First-principles data

When Li2MgBr4 (Cmmm, No. 65) is calculated with Boltzmann equation in r²SCAN+rVV10, the average relative linewidth ⟨Γ/ω⟩ at 300 K from the r2SCAN phonon Boltzmann equation is 12.80 %.